Computed values

Compound, Symmetry, Theory, Splitting of the top two valence bands [eV]
TmMoO4Br, P-1, r²SCAN, 0.50
BaGeS3, P21/c, r2SCAN+rVV10, 0.00
C7H4OBr2, P21/m, r2SCAN+rVV10, 0.00
Zr2ON2, P1, r²SCAN, 0.08
Li4BiScO6, C2, r²SCAN, 0.07
C11H15N5O3S, P21, r2SCAN+rVV10, 0.01
Cs2Mg(H2P2O7)2·2H2O, P-1, r²SCAN, 0.01
K2MgBeP2, Ibam, r2SCAN+rVV10, 0.00
HoMoO4Br, P-1, r²SCAN, 0.54
Nd4Ge3S12, R3c, r²SCAN, 0.00
Cs2ScI5, I4mm, r2SCAN+rVV10, 0.01
AcIO5, C2/c, r²SCAN, 0.00
Ba4La2Ti3Nb2O18, R-3m, r²SCAN, 0.00
Tl2CdSnCl6, R-3, r2SCAN+rVV10, 1.22
KLiHgS2, I-4m2, r²SCAN, 0.09
K3PaTa2O9, P-3m1, r²SCAN, 0.00